Simulation summary

* ErBCO (Ba2ErCu3O7): r2SCAN meta-GGA bulk modulus B 127 GPa
* PbTe2 [Pa-3, no. 205], neutral lead vacancy, Pb-rich limit: r²SCAN+rVV10 defect formation enthalpy ΔHf 0.48 eV
* Ba2In2Sn2As [C2/m, no. 12]: r2SCAN meta-GGA centroid of the occupied Sn 5s PDOS (EF = 0) -6.80 eV, number of electrons in occupied 5p states per Sn atom 3.0, centroid of the occupied Sn 5p PDOS (EF = 0) -1.94 eV, number of electrons in occupied 4s states per As atom 1.6, centroid of the occupied As 4s PDOS (EF = 0) -10.22 eV, number of electrons in occupied 4p states per As atom 4.4
* HgZn2Cd2STe4 [P1, no. 1], P1 configuration, 67% heteroatomic pairs: PET-OMat-S (machine-learned potential) cell volume per atom 31.3 Å3/atom
* FrCu3S2 [P-3m1, no. 164]: vdW-DF2 (remark: doubtful: it relaxed to a cell whose proportions differ from the given one's by over 8%) single-crystal elastic constant C13 12.35 GPa, single-crystal elastic constant C33 15.85 GPa, single-crystal elastic constant C44 11.80 GPa, ν (Hill average) 0.315, speed of sound (longitudinal, polycrystalline) 2.295 km s⁻¹, shear sound speed (polycrystalline) 1.193 km s⁻¹
* Ca3Co4Ge4 [I-43m, no. 217]: r2SCAN meta-GGA cell volume per atom 17.5 Å3/atom
* MnPd2Cu2Au [Pmc2_1, no. 26]: r2SCAN meta-GGA mean atoms-in-molecules (AIM) basin volume for Mn 10.9 Å³, mean atoms-in-molecules (AIM) basin volume for Pd 16.2 Å³, mean atoms-in-molecules (AIM) basin volume for Cu 11.7 Å³, mean atoms-in-molecules (AIM) basin volume for Au 18.8 Å³
* Cs4NaLi3Se4 [I-42m]: r2SCAN meta-GGA mean electronic dielectric constant ε∞ 3.959, isotropically averaged refractive index n(λ → ∞) 1.990, ne − no -0.045
* Zr2VAlN [P4/mmm, no. 123]: r2SCAN meta-GGA optical absorption per unit volume of a small spherical particle in water between 400 and 700 nm 11 μm²/μm³, optical absorption per unit volume of a small spherical particle in water between 700 and 1350 nm 4.8 μm²/μm³
* K-terminated KMgF3 (001)/Cu (001) interface: r²SCAN+rVV10 interfacial distance 3.08 Å
* ZnIn [P6_3/mmc, no. 194]: r2SCAN meta-GGA mean density of states in a window of roughly ±0.2 eV centred on EF 0.290 states/eV per atom, mean Fermi speed 12.58 10⁵ m/s, direction-averaged Drude plasma frequency 8.279 eV, bare in-plane plasma frequency ωp,ab 8.345 eV, intraband plasma energy for polarisation parallel to the c axis 8.143 eV, direction-averaged ρλ 10.04 10⁻¹⁶ Ω m²
* La3Mg3Ni2 [C2/m, no. 12]: r2SCAN meta-GGA stiffness coefficient c11 62.7 GPa, stiffness coefficient c12 40.6 GPa, stiffness coefficient c13 20.0 GPa, stiffness coefficient c22 69.4 GPa, stiffness coefficient c23 35.2 GPa, stiffness coefficient c33 94.3 GPa
* RbYTe2 [P6_3/mmc, no. 194]: r²SCAN+rVV10 mean Rb on-site force constant 31 N/m, mean Y on-site force constant 96 N/m, mean Te on-site force constant 75 N/m
* chalcopyrite CdSiAs2 [I-42d], Cd on As's site, in the growth that favours it most: r²SCAN with HSE06 band edges defect formation energy at mid-gap 1.77 eV
* Y3O4Br [Cmcm, no. 63], chlorine substituting for oxygen, 4c (0, 0.57, 0.25): r²SCAN with HSE06 band edges (remark: further charges may be stable) zero-phonon line for hole capture in charge state 0 4.87 eV, reorganization energy for hole capture by the q = 0 defect 1.32 eV, emission maximum assuming radiative hole capture by a center of charge 0 3.54 eV, PL FWHM (300 K, hole capture, initial charge 0) 0.66 eV
* PaCo5P2 [Immm, no. 71]: r2SCAN meta-GGA number of electrons in occupied 3p states per P atom 3.5, centroid of the occupied P 3p PDOS (EF = 0) -5.63 eV
* La2Mn3ZnSi4 [P-4m2, no. 115], FM ordering: rev-vdW-DF2 mean density of states in a window of roughly ±0.2 eV centred on EF 0.699 states/eV per atom, spin polarization near EF -25.42 %, maximum local spin moment 2.785 Bohr magnetons
* C7H12ClCuN5O6 [P-1, no. 2]: r²SCAN+rVV10 shifted to the HSE06 gap refractive index at 589 nm in a direction 37° from the b axis 1.61, index of refraction at 21° to the a-axis for a wavelength of 589 nm 1.86, n (λ = 589 nm, E at 16° to c) 1.97
* Ca2Ge3O8 [C2/m, no. 12]: r2SCAN meta-GGA E_f -2.36 eV/atom
* Mg14ZnSb [P-6m2, no. 187]: r2SCAN meta-GGA cell volume per atom 21.9 Å3/atom
* LiCa7Ge3H3 [Pnma, no. 62], boron substituting for germanium, 4c (0.39, 0.25, 0.42): HSE06 hybrid DFT transition level ε(-/0) measured from the VBM 0.71 eV, transition level ε(-/0) measured down from the CBM 0.53 eV
* Fe8RuS8 [Fm-3m, no. 225]: r2SCAN meta-GGA bulk modulus B 86 GPa
* Sc3Mn on amorphous ZrO2: r2SCAN meta-GGA (remark: a learned potential made the glass; this method failed a lab check: effective work function on HfO₂) EWF 3.58 eV
* Ra4Ge2O [P2_1/m, no. 11], (010)-oriented surface: r2SCAN meta-GGA r2SCAN-calculated energy of nondissociative adsorption of N2 -0.64 eV